DFT results

Zr$_4$Ti$_2$In$_3$C$_3$ in C2/c | r2SCAN | resistivity times mean free path along worst axis 87.7 ×10⁻¹⁶ Ω m²
UCoGe in Pnma | r2SCAN | resistivity times mean free path along worst axis 45.0 ×10⁻¹⁶ Ω m² | spin polarisation of current -50 %